## InB4PSb2As2 (P1)
PBEsol results
remark: doubtful
static dielectric constant: 15

## orthorhombic PbS (Pnma, No. 62), neutral v<sub>S</sub> defect
r²SCAN+rVV10 results
total magnetic moment difference (cell with one vacancy minus perfect cell): 0.00 μB

## monoclinic Rb<sub>3</sub>TlIn<sub>2</sub>O<sub>6</sub> (C2/m, No. 12), absolute temperature 300 K
r²SCAN results
size of cubic forces relative to harmonic forces in per cent for classical thermal motion: 20
four-phonon scattering as a percentage of all scattering of heat-carrying phonons: 8
percent of lattice heat conduction due to interband phonon tunneling: 8

## orthorhombic SiS<sub>2</sub>(010)/hexagonal WSe<sub>2</sub>(0001)
r²SCAN+rVV10 with HSE06 band edges results
valence band offset E<sub>v</sub>(film) − E<sub>v</sub>(substrate): -1.83 eV
conduction band offset E<sub>c</sub>(film) − E<sub>c</sub>(substrate): 0.629 eV

## CoRu5Al6 (Immm)
r²SCAN results
principal component of the electric field gradient at the cobalt site: 1.67 ×10²¹ V/m²
EFG asymmetry (Co): 0.41
modulus of the cobalt nuclear quadrupole coupling e²Qq/h: 16.9 MHz
highest Co NQR frequency: 3.57 MHz

## tetragonal CsK<sub>2</sub>TaO<sub>4</sub> (I-42m, No. 121)
r²SCAN results
mean Bader atomic volume of cesium: 36.6 Å³
mean Bader atomic volume of potassium: 20.8 Å³
mean Bader atomic volume of tantalum: 12.6 Å³
mean Bader atomic volume of oxygen: 20.4 Å³

## non-crystalline 90ZrO<sub>2</sub>-10TiO<sub>2</sub> (mol%)
r²SCAN results
remark: a learned potential made the glass
static dielectric constant: 23.9

## hexagonal Hf<sub>6</sub>CuAl<sub>2</sub> (P-62m, No. 189)
r²SCAN results
density of electronic states at ε<sub>F</sub>: 0.72 per eV per atom

## cubic ZrOS(100)/tetragonal BaTiO<sub>3</sub>(100), lattice match 2
r²SCAN+rVV10 with HSE06 band edges results
valence band offset E<sub>v</sub>(film) − E<sub>v</sub>(substrate): 1.77 eV
conduction band offset E<sub>c</sub>(film) − E<sub>c</sub>(substrate): 1.97 eV

## NiGa2SnO6 (R3)
r²SCAN+U results
magnetic moment per atom: 0.0 Bohr magnetons per atom

## triclinic Na<sub>4</sub>TcO<sub>5</sub> (P-1, No. 2)
r²SCAN shifted to the HSE06 gap results
calculated blueshift of the absorption onset from the bandgap: 0.01 eV
direct optical absorption onset E<sub>onset</sub> at 10 μm⁻¹: 1.94 eV
α<sub>dir</sub>(589 nm): 31 per μm
ideal PCE at 0.5 μm absorber thickness (direct transitions only): 19.6 %

## rhombohedral KLi<sub>6</sub>TaO<sub>6</sub> (R-3m, No. 166), absolute temperature 300 K
r²SCAN results
ω at 50% κ<sub>ph</sub> accumulation (100 nm grains): 86 1/cm
ω at 90% κ<sub>ph</sub> accumulation (100 nm grains): 349 1/cm

## perovskite LuGaO3 (Pnma), at 300 K
r²SCAN results
median mean free path of heat-carrying phonons: 47 nm
median v<sub>g</sub> (heat carriers): 2.8 km/s
κ-weighted median phonon relaxation time: 16 ps

## tetragonal Hf<sub>2</sub>FeNiBi<sub>2</sub> (I-42d, No. 122), absolute temperature 300 K
r²SCAN results
ω at 50% κ<sub>ph</sub> accumulation (100 nm grains): 84 1/cm
ω at 90% κ<sub>ph</sub> accumulation (100 nm grains): 132 1/cm

## CuPt-ordered In<sub>2</sub>AsP
HSE06 results
calculated electronic band gap: 0.8 eV

## orthorhombic VRuPtAu (Pmmm, No. 47), +3% biaxial (100) strain at constant perpendicular cell length
PBEsol results
remark: without LO-TO splitting
maximum zone-center phonon frequency (no LO-TO splitting): 198 1/cm

## ZnCd3STe3 (R3m)
PBEsol results
remark: doubtful: the gap is so narrow that the bands may be inverted
m<sub>e</sub>*: 0.06 m_0

## triclinic PbThMo<sub>10</sub>Re<sub>2</sub>Se<sub>4</sub>S<sub>12</sub> (P-1, No. 2)
HSE06 results
calculated direct gap E<sub>g</sub>^dir: 1.48 eV

## orthorhombic PbGa<sub>2</sub>Se<sub>2</sub>S<sub>2</sub> (Cccm, No. 66)
r²SCAN shifted to the HSE06 gap+SOC results
calculated blueshift of the absorption onset from the bandgap: 0.12 eV
direct optical absorption onset E<sub>onset</sub> at 10 μm⁻¹: 2.83 eV
α<sub>dir</sub>(589 nm): 0.00 per μm
ideal PCE at 0.5 μm absorber thickness (direct transitions only): 9.8 %

## In2O(AsO4) (P-1)
r²SCAN results
atomic volume: 13 A^3/atom

## pyroxene-type BiGaO<sub>3</sub>(100) with a tetragonal W<sub>5</sub>Si<sub>3</sub>(100) overlayer
r²SCAN+rVV10 results
closest atomic contact across the interface: 1.85 Å
interface dipole potential step ΔV: 0.58 eV

## K(H3PO4)(H2PO4) (P21/c)
r²SCAN shifted to the HSE06 gap results
b-axis refractive index at 589 nm: 1.48
589 nm refractive index along an indicatrix axis inclined at 54° to a: 1.50
n at 589 nm along the indicatrix axis 29° from the crystallographic c axis: 1.52

## hexagonal YZr<sub>11</sub> (P6/mmm, No. 191)
r²SCAN results
G: 33.5 GPa
modulus of elasticity in tension: 88.6 GPa
Poisson coefficient: 0.32
ρ: 6.28 g/cc
bulk modulus B: 82.9 GPa
universal anisotropy index A^U: 0.48

## triclinic Cs<sub>2</sub>Ag<sub>2</sub>Cu<sub>2</sub>TaVTe<sub>8</sub> (P1, No. 1)
r²SCAN+rVV10 results
maximum directional lattice thermal conductivity at 300 K from the Boltzmann transport equation with r2SCAN: 0.47 W/m·K